{"compound": "Al2GaBN4", "space_group": "I-4, no. 82", "method": "M05", "calculated band gap [eV]": 5.2}